Q: What does r2SCAN give for Ti4CuZn3 [P4/mmm]?
A: The unscreened free-electron (Drude) plasma energy is 4.54 eV, the smallest principal value of unscreened ħω_p is 3.75 eV, the lowest plasmon excitation energy is 15.04 eV, the solar absorptance of an opaque sample is 43 %, the T_lum (film thickness 10 nm) is 27 % and the hyperbolic window width is 0.00 eV.